Calculated properties

InVO4 [Cmcm], interstitial In by HSE -> transition level above valence band (+3/+2) 2.20 eV, transition level below conduction band (+3/+2) 2.51 eV, transition level above valence band (+2/-1) 3.39 eV, transition level below conduction band (+2/-1) 1.32 eV